DFT results

Within r2SCAN+rVV10, Co2BPSe6 in #14 is found to have a formation enthalpy of -0.33 eV/atom.

Rb3TaTe2Se2 in #42 was studied in r2SCAN+rVV10 shifted to the HSE06 gap, where its n_∞ equals 2.18, its electronic contribution to the dielectric constant equals 4.77, its index of refraction n for 589 nm light equals 2.42, its birefringence in the long-wavelength limit equals 0.071, its double refraction for 589 nm light equals 0.179 and its E_onset (direct absorption, α = 1/μm) equals 2.43 eV.

Zn3Zr2TiN6 in #12 was studied in AM05, where its directionally averaged hole effective mass (harmonic mean) equals 0.544 m0.

Within r2SCAN, La2IrO5 in #87 (remark: metallic, and in good metals electrons carry most of the heat) is found to have a ratio of bulk modulus to shear modulus of 2.21, a longitudinal acoustic velocity of 5.34 km s⁻¹, a transverse wave speed c_T of 2.84 km s⁻¹, a mean acoustic wave velocity of 3.17 km s⁻¹, a Debye temperature of 383 K and a minimal lattice thermal conductivity (k_min) of 1.0 W/m·K.

Mg2ZnTe3 in Cc (wavelength: 355, thickness: 2000, diameter: 80, bias: 5, gap: HSE06, bands: semilocal, hole mobility: 270) was studied in a photodiode's simulation (drift-diffusion from r2SCAN+rVV10 and HSE06, with an input set by hand) (remark: with an input set by hand), where its photodiode cut-off frequency equals 10.37 GHz, its QE at 355 nm equals 100 %, its efficiency-bandwidth product equals 10.37 GHz and its saturation photocurrent density equals 580.0 A/cm².

Pm-3m YbPd(110) on Fm-3m PbS(110) was studied in r2SCAN+rVV10 (remark: this method failed a lab check: work of separation), where its work of interfacial separation equals 1.52 J/m2.

Within r2SCAN+U, FeIn2O4 in #141 is found to have an upper limit of the phonon spectrum of 596 cm^-1, a phonon band centre of 314 cm^-1, a T_D derived from the average phonon frequency of 602 K, a width of the largest phonon bandgap of 10 cm^-1, a zero-point energy (ZPE) of 58.4 meV atom⁻¹ and an isochoric specific heat capacity (298 K) of 0.403 J/(g K).

Within r2SCAN, K3NaCd2F9 in #164 is found to have an intraband plasma frequency of 0.79 eV, an RMS Fermi velocity of 1.47 ×10⁵ m/s, a resistivity–mean free path product (ρλ) of 122 ×10⁻¹⁶ Ω m², a lowest plasma frequency ω_p of 0.49 eV, a maximum Drude plasma frequency of 0.90 eV and a best-axis ρλ of 96.0 ×10⁻¹⁶ Ω m².

Within r2SCAN, Sr4GeN4 in P21/c is found to have an electric field gradient V_zz at Ge of 4.21 ×10²¹ V/m², an EFG asymmetry parameter η at the Ge site of 0.58, a magnitude of the Ge quadrupole coupling constant of 20.0 MHz and a highest-frequency Ge NQR line of 3.24 MHz.

ordered Ba0.5Sr0.5Te in #166 (at T = 600 K) was studied in r2SCAN+rVV10, where its median mean free path of heat-carrying phonons equals 14 nm, its median group velocity of heat-carrying phonons equals 1.8 km s⁻¹ and its median lifetime of heat-carrying phonons equals 7.1 ps.

Within r2SCAN, K3Mo2O7Br in #194 is found to have a position of the strongest infrared absorption band of 892 cm^-1, an intensity of the strongest infrared line of 2499 km/mol, a total infrared absorption intensity of 5639 km/mol and a maximum polar-mode LO frequency ω_LO of 974 cm^-1.

Within r2SCAN+U shifted to the HSE06 gap, CrTiWO6 in P42nm is found to have a refractive index at 589 nm (E ⊥ c) of 2.94 and a refractive index for 589 nm light polarised parallel to the c-axis of 3.25.

Sc2GeI2 in #166 was studied in r2SCAN+rVV10, where its hole effective mass in the ab plane equals 0.44 m0 and its m_h* (∥ c) equals 8.2 m0.

Within r2SCAN, Mg8Pd2Zn in #12 is found to have a Fermi-level DOS projected onto Pd 4d orbitals (per eV per Pd atom) of 0.086 and a Fermi-level DOS projected onto Zn 3d orbitals (per eV per Zn atom) of 0.004.

V2OF5 in #5 was studied in r2SCAN+U shifted to the HSE06 gap, where its E_onset (direct absorption, α = 1/μm) equals 2.85 eV, its theoretical blueshift of the absorption onset from the bandgap equals 0.09 eV, its E_onset (direct absorption, α = 10/μm) equals 3.19 eV, its 589 nm absorption coefficient due to k-conserving transitions equals 0.00 per μm and its theoretical maximum power conversion efficiency of a 0.5 μm thick solar cell from direct absorption equals 5.9 %.

NiAl in #12 was studied in r2SCAN, where its formation enthalpy equals -0.58 eV/atom. Measurements on NiAl (cubic, Pm-3m) find a formation enthalpy of -118.4 kJ/mol (298 K).